Calculated properties

## K2B4O5(OH)4·H2O in P-1
DFT-r2SCAN results
shear modulus μ: 14.3 GPa
Young modulus: 37.5 GPa
Poisson's coefficient ν: 0.31
crystallographic density Dx: 2.14 g/cm^3
hydrostatic bulk modulus: 33.3 GPa
A^U: 0.72

## Cs2NaAuF6 in I4/mmm
DFT-r2SCAN results
shear modulus μ: 17.0 GPa
Young modulus: 43.1 GPa
Poisson's coefficient ν: 0.27
crystallographic density Dx: 5.45 g/cm^3
hydrostatic bulk modulus: 30.8 GPa
A^U: 0.19